LDA run on Ge4As3P (space group I4mm) finished: calculated electronic band gap = 0.00 eV
r²SCAN run on Ca2ScVO6 (space group P21/c) finished: convex hull distance ΔE_hull = 59 meV/atom, E_coh = 6.23 eV per atom, ρ = 3.97 g/cm³
r²SCAN+rVV10 run on amorphous Ge38Se54S8 (remark: a learned potential made the glass) finished: optical dielectric constant = 7.24, static dielectric constant ε0 = 11.7
r²SCAN run on Rb3KMg2H8 (space group P-3m1) finished: E(VB) − E(VB−1) = 0.23 eV